DFT results

Crystal & Space group & Theory & Unit cell volume (6 atoms) [Å³] \\
\hline
Fe$_{3}$CoPdNi & P3m1 & PET-OMat-S (machine-learned potential) & 73.16 \\